| crystal | space group | method | result |
|---|---|---|---|
| cubic CaN₈ | Im3̄m | r²SCAN | cell volume 344.2 Å³; number of formula units Z 2; volume per atom 19.12 Å³ |
| tetragonal FeNiLi₂ | P4mm | GGA-PBEsol | cell volume 51.12 Å³; number of formula units Z 1 |
| rhombohedral potassium niobate | - | r²SCAN+D3(BJ)-ATM | cell volume (hexagonal axes, Z = 3) 193.6 Å³; volume per atom 12.91 Å³ |
| rhombohedral potassium iodate | R3m | GGA-PBEsol | cell volume (hexagonal axes) 258.0 Å³; number of formula units Z 3; volume per atom 17.20 Å³ |